[r2SCAN+rVV10] AuNa5Se12 [#4]: magnetic moment per formula unit = 0.00 μB
[r2SCAN meta-GGA] Ni2HgSe3 [#164]: magnetic moment per formula unit = 0.00 μB
[vdW-DF-cx] Fe6O [#162] (remark: another spin order may be lower): magnetic moment per formula unit = 15.18 μB
[MS0] Au2NiPd3 [#123] (remark: another spin order may be lower): magnetic moment per formula unit = 1.70 μB
[DFT (PBEsol)] TaFeSr2O6 [#225] (remark: other calculations of this phase find no net moment): magnetic moment per formula unit = 4.77 μB
[r2SCAN meta-GGA] Re3WSc2 [#194]: magnetic moment per formula unit = 0.00 μB
[r2SCAN meta-GGA] NiY3Sb3 [#119]: magnetic moment per formula unit = 0.00 μB
[r2SCAN meta-GGA] Tl2GeI4 [#18]: magnetic moment per formula unit = 0.00 μB
[r2SCAN meta-GGA] SrLaTl2 [P4/mmm]: magnetic moment per formula unit = 0.00 μB
[BEEF-vdW] MnPbAgLiCl6 [#146] (remark: another spin order may be lower): magnetic moment per formula unit = 5.0 μB
[vdW-DF-cx] Ga4Ir2Mn [#166]: magnetic moment per formula unit = 3.11 μB
[DFT-LDA] Fe5Co4Pt [P4/mmm] (remark: another spin order may be lower): magnetic moment per formula unit = 20.36 μB
[r2SCAN meta-GGA] Pu2YK3O9 [#164]: magnetic moment per formula unit = 2.00 μB
[DFT (PBEsol)] Cu34Ga11Al6 [R3m]: magnetic moment per formula unit = 0.00 μB
[r2SCAN+rVV10] UAgSmO5 [#14] (remark: 4f moments left out): magnetic moment per formula unit = 0.00 μB
[optB86b-vdW] Tl3In2Cl7 [P-1]: magnetic moment per formula unit = 0.00 μB
[r2SCAN+rVV10] KTeS [#122]: magnetic moment per formula unit = 0.00 μB
[vdW-DF-C09] FeCuSr2O3Se [#129] (remark: other calculations of this phase find no net moment): magnetic moment per formula unit = 4.36 μB
[r2SCANh] ZnTi4N3 [P63/mmc]: magnetic moment per formula unit = 0.00 μB
[r2SCAN meta-GGA] Sn2Mo3Ti [#164] (remark: the magnetic order is undecided): magnetic moment per formula unit = 0.40 μB
[r2SCAN meta-GGA] PdNiSc2P2 [#31]: magnetic moment per formula unit = 0.00 μB
[DFT (PBEsol)] VTiMo2O8 [#65] (remark: not the ground state): magnetic moment per formula unit = 1.17 μB
[r2SCAN meta-GGA] SnZr3H [#221]: magnetic moment per formula unit = 0.00 μB
[rev-vdW-DF2] Ni5Fe2Nb [#139] (remark: another spin order may be lower): magnetic moment per formula unit = 6.15 μB